Calculations on monoclinic Fe2Rb6Ge5As7 (Cm) with r2SCAN meta-GGA yield a unit cell volume of 1107 Å³ and a number of formula units Z of 2. With r2SCAN meta-GGA, we obtain for monoclinic Sc-Ag-Hg compound ScAg3Hg2 (P21/m) a volume of the conventional unit cell (12 atoms) of 229.4 Å³ and a volume per atom of 19.12 Å³. With r2SCAN meta-GGA, we obtain for Na4Tl4Al6Si6O24BrF (R3) a cell volume (hexagonal axes, 138 atoms) of 2218 Å³. Calculations on tetragonal lithium strontium copper oxide LiSr2CuO4 (P4/mmm) with PBEsol+U yield a unit cell volume (8 atoms) of 103.3 Å³ and a volume per atom of 12.92 Å³. With r2SCAN meta-GGA, we obtain for CaCuO2 (Cmmm) a unit cell volume (8 atoms) of 93.01 Å³. With r2SCAN+rVV10, we obtain for monoclinic Er2C2Te (C2/m) a cell volume V of 189.6 Å³ and a number of atoms in the cell of 10. With DFT (PBEsol), we obtain for hexagonal manganese iron germanide Mn3Fe3Ge2 (P-6m2) a unit cell volume of 91.48 Å³ and a number of atoms in the cell of 8. With r2SCAN+rVV10, we obtain for cubic Rb2TiF6 (Fm-3m) a unit cell volume of 603.4 Å³, a number of atoms in the cell of 36 and a volume per atom of 16.76 Å³. Calculations on C17H11LaO11 (P-1) with r2SCAN+rVV10 yield a unit cell volume of 790.4 Å³ and a number of formula units Z of 2. With r2SCAN meta-GGA, we obtain for trigonal lithium manganese tin sulfide LiMn2SnS6 (P-31m) a cell volume (10 atoms) of 198.2 Å³. With r2SCAN+rVV10, we obtain for tetragonal magnesium rhodium boride MgRh2B2 (I4/mmm) a unit cell volume (Z = 2) of 115.3 Å³. With r2SCAN meta-GGA, we obtain for orthorhombic SnCdCs2TeSe3 (Cmm2) a volume of the conventional unit cell (32 atoms) of 1146 Å³ and a volume per atom of 35.81 Å³. Calculations on triclinic Sb2XeF16 (P-1) with r2SCAN+rVV10 yield a unit cell volume of 558.6 Å³ and a number of formula units Z of 2. Calculations on orthorhombic Sr-Cu compound SrCu3 (Cmcm) with r2SCAN meta-GGA yield a unit cell volume of 306.2 Å³ and a number of atoms in the cell of 16. With PET-MAD-S 1.6+D3(BJ) (machine-learned potential), we obtain for orthorhombic zirconium tin selenide ZrSnSe4 (Cmc21) a unit cell volume (Z = 4) of 645.1 Å³ and a volume per atom of 26.88 Å³. With DFT (PBEsol), we obtain for LuSc5Se4Te4 (P-1) a unit-cell volume of 354.2 Å³ and a number of formula units Z of 1. Calculations on trigonal magnesium aluminum hydride MgAl2H8 (P-3m1) with r2SCAN+rVV10 yield a conventional cell volume of 134.1 Å³ and a number of atoms in the cell of 11. Calculations on In3B2As5 (Imm2) with HSEsol yield a volume of the unit cell (Z = 2) of 419.6 Å³. With DFT (PBEsol), we obtain for Ru4Co5 (I4/mmm) a unit cell volume (18 atoms) of 207.7 Å³ and a volume per atom of 11.54 Å³. Calculations on B1 ZnO with rigid-ion Morse (force field) yield a volume of the unit cell of 72.43 Å³ and a number of formula units Z of 4. With r2SCAN meta-GGA, we obtain for tetragonal sodium gold tantalum selenide NaAu2TaSe4 (P-42m) a unit cell volume (Z = 1) of 263.3 Å³. Calculations on tetragonal MnGe2O6 (P42/mnm) with r2SCAN meta-GGA yield a unit cell volume (18 atoms) of 167.2 Å³ and a volume per atom of 9.290 Å³. Calculations on orthorhombic calcium magnesium iridium boride CaMgIr4B4 (F222) with r2SCAN meta-GGA yield a conventional cell volume of 570.0 Å³ and a number of atoms in the cell of 40. Calculations on orthorhombic strontium vanadium oxide SrV6O16 (Amm2) with PBE+U yield a cell volume V (46 atoms) of 536.8 Å³.